{"compound": "cubic HfCu", "space_group": "Pm-3m, #221", "method": "PBEsol", "cell volume V (Z = 1) [Å³]": 32.50}
{"compound": "tetragonal BiCdO2Cl", "space_group": "I4mm, #107", "method": "HSE06+D3", "volume of the unit cell [Å³]": 172.1, "number of atoms in the cell": 10, "volume per atom [Å³]": 17.21}
{"compound": "cubic MnPt2Ga", "space_group": "Fm-3m, #225", "method": "MACE-MPA-0 (machine-learned potential)", "unit cell volume (16 atoms) [Å³]": 241.7, "volume per atom [Å³]": 15.10}
{"compound": "cubic LiTiCu4", "space_group": "F-43m, #216", "method": "HSE06", "conventional cell volume [Å³]": 322.3, "number of formula units Z": 4}
{"compound": "orthorhombic LiGe", "space_group": "Imma, #74", "method": "r2SCAN", "volume of the conventional unit cell (Z = 4) [Å³]": 135.8, "volume per atom [Å³]": 16.98}
{"compound": "trigonal ZrTa2SiC4", "space_group": "P3m1, #156", "method": "PBEsol", "unit cell volume (8 atoms) [Å³]": 107.5}
{"compound": "orthorhombic Ti3VSi4", "space_group": "Pmmm, #47", "method": "TPSS", "volume of the unit cell [Å³]": 110.7, "number of atoms in the cell": 8}
{"compound": "rhombohedral Al2PSb", "space_group": "R3m, #160", "method": "LDA", "cell volume (hexagonal axes) [Å³]": 287.6, "number of formula units Z": 3}